First-principles data

formula & symmetry & functional & remark & result \\
\hline
Al$_{3}$As$_{4}$GaIn$_{2}$Sb$_{2}$ & P1, No. 1 & hybrid DFT (HSE06) & - & unit cell volume 319.5 Å³; number of atoms in the cell 12 \\
CeInZn & P6$_{3}$/mmc, No. 194 & DFT (r2SCAN) & doubtful: it relaxed to a cell whose proportions differ from the given one's by over 8% & unit cell volume 144.0 Å³; number of formula units Z 2 \\
Ag$_{2}$AuCa$_{3}$In$_{3}$ & P$\bar{6}$2m, No. 189 & DFT (r2SCAN) & - & unit cell volume (9 atoms) 218.0 Å³ \\
MgPb$_{4}$S$_{5}$ & I4, No. 79 & DFT (r2SCAN) & - & unit cell volume 503.2 Å³; number of atoms in the cell 20; volume per atom 25.16 Å³ \\
stannite Ag$_{2}$CdGeSe$_{4}$ & - & DFT (PBEsol) & - & unit cell volume 411.2 Å³; number of atoms in the cell 16 \\
WMoRu3Co3 & Pm & DFT (r2SCAN) & - & unit cell volume (8 atoms) 101.4 Å³ \\
zinc-blende SiSn & - & SevenNet-l3i5 (machine-learned potential) & - & unit cell volume 223.6 Å³; number of formula units Z 4 \\
Al$_{2}$SSe$_{2}$ & Cc, No. 9 & DFT (PBEsol) & - & unit cell volume (20 atoms) 472.4 Å³; volume per atom 23.62 Å³ \\